First-principles data

- Ba4Sn11Ge (Imm2): MACE-MPA-0 (machine-learned potential) volume of the conventional unit cell 1021 Å³, number of formula units Z 2
- Ba3Sr4O7 (R-3m): r2SCAN unit cell volume (hexagonal axes, 42 atoms) 792.1 Å³